DFT results

r2SCAN meta-GGA predicts that Y2Pt2Zn15 (space group R-3m, No. 166) has a states at Fermi level with spin-orbit coupling of 0.37 per eV per atom and a cohesive energy with spin-orbit coupling of 2.52 eV/atom.
r2SCAN meta-GGA gives pyrite-type platinum pernitride (-1% biaxial strain in the (111) plane) a volume of 9.2 Å³/atom.
r2SCAN+rVV10 predicts that NbAl (space group Cm, No. 8) (remark: doubtful: it includes the strain energy of another functional's geometry) has a formation energy of -0.30 eV/atom.
r2SCAN with HSE06 band edges predicts that F on O's site in Ga4TiO8 (space group C2/m) (site 4i at 0.17 0 0.22, in the growth that favours it most) (remark: further charges may be stable) has a formation energy with Fermi level at valence band top (charge +1) of -3.55 eV.
r2SCAN+rVV10 predicts that ZnSnAs2 (space group R3m) has a field gradient Vzz (Zn) of 7.18 ×10²¹ V/m², a field gradient's asymmetry (Zn) of 0.00, a quadrupole coupling size (Zn) of 21.2 MHz, a highest NQR line (Zn) of 6.35 MHz, a field gradient Vzz (Sn) of -10.3 ×10²¹ V/m² and a field gradient's asymmetry (Sn) of 0.00.
rev-vdW-DF2 predicts that In2SnTeO8 (space group Cmmm, No. 65) has a volume of 12.7 Å³/atom.
r2SCAN meta-GGA gives IrPt2Zn8 (space group Immm) a nearest neighbours (Ir–Zn) of 2.57 Å, a nearest neighbours (Pt–Zn) of 2.58 Å and a nearest neighbours (Zn–Zn) of 2.63 Å.
r2SCAN meta-GGA predicts that Cu2HgSiS2Se2 (space group Fmm2, No. 42) has a lowest optical phonon at the zone centre (negative if imaginary) of 32.07 cm⁻¹, a mean lattice thermal conductivity at 300 K of 1.301 W/(m K) and a mean lattice thermal conductivity at 300 K with a single isotope of each element of 1.316 W/(m K).
r2SCAN meta-GGA predicts that Ba2SrZn6 (space group P6/mmm, No. 191) has a resistivity times mean free path along worst axis of 18.4 ×10⁻¹⁶ Ω m².
r2SCAN+U gives ZnMoF5 (space group C2/c) an energy above hull of 64 meV/atom and a density of 4.44 g/cm³.
r2SCAN meta-GGA gives Fe3Ni6Zn (space group P21/m) a volume of 11.1 Å³/atom.
HSE06 hybrid DFT gives thallium bismuth telluride (space group R-3m, No. 166) a calculated band gap of 0.67 eV.
r2SCAN meta-GGA gives the (110) surface plane of Ta8Ag (space group I4/mmm, No. 139) (13.6 Å film) a mean distance to the nearest neighbour of 2.813 Å, a distance between the film's outermost nuclei of 11.29 Å and a shortest distance between two atoms of 2.786 Å.
r2SCAN meta-GGA gives MgZnTe2 (space group Pmc2_1, No. 26) a formation energy of -0.79 eV/atom.
HSE06 hybrid DFT predicts that CsNaFe9(PO4)6F2 (space group P-1) has a sizes of the largest moments within atomic spheres (Fe) of 3.47 μB.
r2SCAN meta-GGA gives Sr3Pt2 (space group R-3, No. 148) a mean Bader charge (Sr) of 1.23 e and a mean Bader charge (Pt) of -1.83 e.
r2SCAN meta-GGA predicts that Mg2ScS3 (space group P-3m1, No. 164) has a resistivity times mean free path along worst axis of 195 ×10⁻¹⁶ Ω m².
r2SCAN meta-GGA gives V3B4 (space group Immm, No. 71) a states at the Fermi level of 0.38 per eV per atom.
r2SCAN with spin–orbit coupling predicts that C16H15ClN2O (space group P-1, No. 2) has a valence spin splitting of 0.00 meV, a valence spin splitting coefficient α of 0.00 eV Å, a conduction spin splitting of 0.00 meV and a conduction spin splitting coefficient α of 0.00 eV Å.
r2SCAN meta-GGA predicts that Mn2Pd7Au2 (space group Imm2) has an electrons per atom (filled shells, Mn 3d) of 5.4, a band centre from the Fermi level (filled shells, Mn 3d) of -2.90 eV, an electrons per atom (filled shells, Pd 4d) of 9.4, a band centre from the Fermi level (filled shells, Pd 4d) of -2.37 eV, an electrons per atom (filled shells, Au 5d) of 9.7 and a band centre from the Fermi level (filled shells, Au 5d) of -4.14 eV.
r2SCAN meta-GGA gives Ta5N6 (space group P6_3/mcm, No. 193) a mean linear thermal expansion (100 K) of 2.8 ppm/K, a mean linear thermal expansion (200 K) of 4.5 ppm/K, a mean linear thermal expansion (300 K) of 5.6 ppm/K, a mean linear thermal expansion (400 K) of 6.3 ppm/K, a mean linear thermal expansion (500 K) of 6.6 ppm/K and a mean linear thermal expansion (700 K) of 7.0 ppm/K.
r2SCAN with HSE06 band edges gives Sb on Si's site in β-Si3N4 (space group P63/m) an emission width at 300 K (hole capture at charge 0) of 0.77 eV.
r2SCAN meta-GGA predicts that Ag4MgO6 (space group R-3m, No. 166) has an elastic constant (C11) of 111 GPa, an elastic constant (C12) of 69.3 GPa, an elastic constant (C13) of 47.9 GPa, an elastic constant (C33) of 69.9 GPa, an elastic constant (C44) of 24.3 GPa and an elastic constant (C14) of 17.3 GPa.
r2SCAN+rVV10 predicts that NaCu2TeCl8 (space group P-1) has a net magnetic moment of 0.08 μB/atom.
r2SCAN+rVV10 predicts that AgInTiTe3 (space group P2_1/m, No. 11) has a resistivity times mean free path along worst axis of 924 ×10⁻¹⁶ Ω m².
PET-OMat-S (machine-learned potential) predicts that Na2AcYTeS3 (space group Pm) has a shear modulus (Hill average) of 20.04 GPa, a Young's modulus (Hill average) of 50.50 GPa, a highest zone-centre vibration of the computed cell of 248.8 cm⁻¹, an energy of mixing from Na2AcYS4 and Na2AcYTe4 in the P2/m structure of 7.081 meV/atom, a Poisson's ratio (Hill average) of 0.260 and a longitudinal speed of sound in a polycrystal of 3.737 km/s.
r2SCAN with HSE06 band edges gives H at an interstitial site in Y4GeO8 (space group Pnma, No. 62) (in the growth that favours it most) a formation energy with Fermi level in mid gap of 1.05 eV.
r2SCAN meta-GGA predicts that CaAg3In2 (space group P6_3/mmc, No. 194) has a unscreened plasma energy of free electrons of 5.81 eV, a least unscreened plasma energy over polarisations of 5.44 eV, a lowest plasmon of 10.02 eV, a plasmonic quality −ε1/ε2 at 633 nm of 0.48, a sunlight absorbed by an opaque piece of 28 % and a daylight through a 10 nm film of 19 %.
r2SCAN meta-GGA predicts that CoIrPt2 (space group R3m, No. 160) has a states at Fermi level with spin-orbit coupling of 1.18 per eV per atom and a cohesive energy with spin-orbit coupling of 5.33 eV/atom.
r2SCAN meta-GGA predicts that La8ScMg2 (space group C2/m, No. 12) has a states at the Fermi level of 1.24 per eV per atom.
r2SCAN+rVV10 predicts that CsRbReO4 (space group I-4, No. 82) has a nearest neighbours (Re–O) of 1.78 Å, a nearest neighbours (Rb–O) of 2.77 Å and a nearest neighbours (Cs–O) of 2.97 Å.
r2SCAN meta-GGA gives LaTi2CoPd (space group I4mm, No. 107) a lowest optical phonon at the zone centre (negative if imaginary) of 109.1 cm⁻¹.